Simulation summary

| Crystal | Symmetry | Case | Functional | Core-level shift in the initial-state approximation [eV] |
|---|---|---|---|---|
| LaRh4O8 | R-3m, No. 166 | XPS La 3d signal, reference: fcc lanthanum, in space group 225 | r2SCAN | -1.22 |